Ga2In2As3P structure under an imposed strain of −1.2% by VASP (HSE06, coarse mesh) -> coefficient of radiative recombination (B) 1.19 10⁻¹⁰ cm³/s, log10(direct Auger coefficient C_n) -30.29 cm⁶/s, log10 of the phononless hole Auger coefficient -28.80 cm⁶/s, height of the lowest X or L conduction-band minimum 0.418 eV